Simulation summary

At the r2SCAN level, Co1 Mn1 Ni1 Si1 [F-43m] shows a shear modulus of 96.5 GPa, a Young's modulus of 248 GPa, a Poisson ratio of 0.29, a density of 7.30 g/cm³, a hydrostatic bulk modulus of 193 GPa and a universal anisotropy index of 1.0.
According to r2SCAN, Ir9 Mg1 Zr2 [P4/mmm] has a shear modulus of 136 GPa, a Young's modulus of 351 GPa, a Poisson ratio of 0.29, a density of 17.7 g/cm³, a hydrostatic bulk modulus of 277 GPa and a universal anisotropy index of 0.74.
According to r2SCAN, strontium tellurate (SrTeO₄) [Pbcn] has a shear modulus of 27.0 GPa, a Young's modulus of 73.2 GPa, a Poisson ratio of 0.35, a density of 5.01 g/cm³, a hydrostatic bulk modulus of 81.7 GPa and a universal anisotropy index of 4.6.
At the r2SCAN+rVV10 level, Ga2 Mg2 S4 Se1 [P3m1] shows a shear modulus of 26 GPa and a Young's modulus of 65 GPa.
According to r2SCAN, Ca1 Hf2 N4 Zn1 [Cmcm] has a shear modulus of 111 GPa, a Young's modulus of 273 GPa, a Poisson ratio of 0.23, a density of 8.61 g/cm³, a hydrostatic bulk modulus of 171 GPa and a universal anisotropy index of 0.29.
At the r2SCAN level, Ca3 Cu4 [Cmcm] shows a shear modulus of 21.5 GPa, a Young's modulus of 56.6 GPa, a Poisson ratio of 0.32, a density of 4.25 g/cm³, a hydrostatic bulk modulus of 51.0 GPa and a universal anisotropy index of 0.25.
According to r2SCAN, LuNi2Ge2 [I4/mmm] has a shear modulus of 50.8 GPa, a Young's modulus of 135 GPa, a Poisson ratio of 0.33, a density of 9.43 g/cm³, a hydrostatic bulk modulus of 134 GPa and a universal anisotropy index of 0.23.
According to r2SCAN, Fe1 Ga6 La1 [P4/mmm] has a shear modulus of 29.6 GPa, a Young's modulus of 79.4 GPa, a Poisson ratio of 0.34, a density of 6.87 g/cm³, a hydrostatic bulk modulus of 83.1 GPa and a universal anisotropy index of 0.19.
At the r2SCAN level, Al5 Ba3 In1 Sr2 [P-6m2] shows a shear modulus of 19.2 GPa, a Young's modulus of 47.8 GPa, a Poisson ratio of 0.24, a density of 4.01 g/cm³, a hydrostatic bulk modulus of 31.1 GPa and a universal anisotropy index of 0.02.
According to r2SCAN, Ag2 Cu1 Y3 [P4/mmm] has a shear modulus of 32.1 GPa, a Young's modulus of 84.0 GPa, a Poisson ratio of 0.31, a density of 6.63 g/cm³, a hydrostatic bulk modulus of 73.1 GPa and a universal anisotropy index of 0.05.
At the r2SCAN level, Ba3CaGe2O6 [P-3m1] shows a shear modulus of 43.7 GPa, a Young's modulus of 109 GPa, a Poisson ratio of 0.25, a density of 5.40 g/cm³, a hydrostatic bulk modulus of 74.0 GPa and a universal anisotropy index of 0.20.
At the r2SCAN level, Ag2SiP2 [I-42d] shows a shear modulus of 41.0 GPa, a Young's modulus of 108 GPa, a Poisson ratio of 0.31, a density of 5.53 g/cm³, a hydrostatic bulk modulus of 94.3 GPa and a universal anisotropy index of 0.41.
According to r2SCAN+rVV10, Ba1 Co1 Sn1 [P4/nmm] has a shear modulus of 20.7 GPa, a Young's modulus of 52.3 GPa, a Poisson ratio of 0.26, a density of 6.22 g/cm³, a hydrostatic bulk modulus of 35.9 GPa and a universal anisotropy index of 1.4.
According to r2SCAN+rVV10, Cu2 La1 Pd1 [Pnma] has a shear modulus of 14 GPa and a Young's modulus of 40 GPa.
According to r2SCAN, Al8 La3 Zr1 [R3m] has a shear modulus of 52.5 GPa, a Young's modulus of 129 GPa, a Poisson ratio of 0.23, a density of 4.72 g/cm³, a hydrostatic bulk modulus of 78.9 GPa and a universal anisotropy index of 0.19.
At the r2SCAN level, TbNi3Ga2 [P6/mmm] shows a shear modulus of 65.0 GPa, a Young's modulus of 169 GPa, a Poisson ratio of 0.30, a density of 8.95 g/cm³, a hydrostatic bulk modulus of 139 GPa and a universal anisotropy index of 0.03.
According to r2SCAN, Ir3 Ni1 Si2 [P-4m2] has a shear modulus of 80.0 GPa, a Young's modulus of 217 GPa, a Poisson ratio of 0.35, a density of 13.5 g/cm³, a hydrostatic bulk modulus of 249 GPa and a universal anisotropy index of 1.2.
According to r2SCAN, Co1 Ge1 Y1 [Pnma] has a shear modulus of 66.1 GPa, a Young's modulus of 161 GPa, a Poisson ratio of 0.21, a density of 6.83 g/cm³, a hydrostatic bulk modulus of 92.8 GPa and a universal anisotropy index of 0.44.
At the r2SCAN level, CsK(ClO4)2 [R-3m] shows a shear modulus of 6.2 GPa, a Young's modulus of 16.6 GPa, a Poisson ratio of 0.33, a density of 2.99 g/cm³, a hydrostatic bulk modulus of 16.1 GPa and a universal anisotropy index of 2.6.
At the r2SCAN+rVV10 level, C2 F5 La1 N4 Sr3 [P1] shows a shear modulus of 22 GPa and a Young's modulus of 59 GPa.
According to r2SCAN, YP7 [P21/c] has a shear modulus of 43.1 GPa, a Young's modulus of 105 GPa, a Poisson ratio of 0.22, a density of 3.30 g/cm³, a hydrostatic bulk modulus of 63.0 GPa and a universal anisotropy index of 0.24.
According to r2SCAN, O8 Sr3 Ta2 [C2/c] has a shear modulus of 39 GPa and a Young's modulus of 103 GPa.
At the r2SCAN level, CrRu4Al3 [P4/mmm] shows a shear modulus of 126 GPa, a Young's modulus of 318 GPa, a Poisson ratio of 0.26, a density of 8.45 g/cm³, a hydrostatic bulk modulus of 224 GPa and a universal anisotropy index of 0.13.
At the r2SCAN level, Al6 Au1 La1 [P4/mmm] shows a shear modulus of 44.9 GPa, a Young's modulus of 115 GPa, a Poisson ratio of 0.28, a density of 5.14 g/cm³, a hydrostatic bulk modulus of 84.8 GPa and a universal anisotropy index of 0.29.